| crystal | symmetry | method | result |
|---|---|---|---|
| Y3RhC4 | #71 | DFT (r2SCAN) | resistivity times mean free path along worst axis 63.4 ×10⁻¹⁶ Ω m² |
| Y2Pt3Ga9 | #15 | DFT (r2SCAN) | resistivity times mean free path along worst axis 33.8 ×10⁻¹⁶ Ω m² |
| LaY5S6 | C2/m | DFT (r2SCAN) | resistivity times mean free path along worst axis 12.2 ×10⁻¹⁶ Ω m² |
| Ba8AgZn2 | C2/m | DFT (r2SCAN) | resistivity times mean free path along worst axis 50.4 ×10⁻¹⁶ Ω m²; spin polarisation of current -5 % |
| Y2Fe2Ga2C | C2/m | DFT (r2SCAN) | resistivity times mean free path along worst axis 57.7 ×10⁻¹⁶ Ω m² |
| Mg2MnAl3 | #63 | DFT (r2SCAN) | resistivity times mean free path along worst axis 39.8 ×10⁻¹⁶ Ω m² |
| Ca6Rh2N | #14 | DFT (r2SCAN) | resistivity times mean free path along worst axis 59.7 ×10⁻¹⁶ Ω m² |
| La2AgMnSe5 | Cmcm | DFT (r2SCAN) | resistivity times mean free path along worst axis 131 ×10⁻¹⁶ Ω m²; spin polarisation of current 60 % |
| La2Cu3Sn6 | #63 | DFT (r2SCAN) | resistivity times mean free path along worst axis 53.3 ×10⁻¹⁶ Ω m² |
| Ag3In3Ga8 | Immm | DFT (r2SCAN) | resistivity times mean free path along worst axis 16.2 ×10⁻¹⁶ Ω m² |
| Y2AuAs | #63 | DFT (r2SCAN) | resistivity times mean free path along worst axis 149 ×10⁻¹⁶ Ω m² |
| LaFeAl5 | P4/mmm | DFT (r2SCAN) | resistivity times mean free path along worst axis 34.7 ×10⁻¹⁶ Ω m² |
| Nb2NiSeS4 | Cmcm | r2SCAN+rVV10 | resistivity times mean free path along worst axis 910 ×10⁻¹⁶ Ω m² |
| ScAu5 | #65 | DFT (r2SCAN) | resistivity times mean free path along worst axis 17.1 ×10⁻¹⁶ Ω m² |
| Hf2NbTe | #123 | DFT (r2SCAN) | resistivity times mean free path along worst axis 20.4 ×10⁻¹⁶ Ω m² |
| Pt8Zn | I4/mmm | DFT (r2SCAN) | resistivity times mean free path along worst axis 7.02 ×10⁻¹⁶ Ω m² |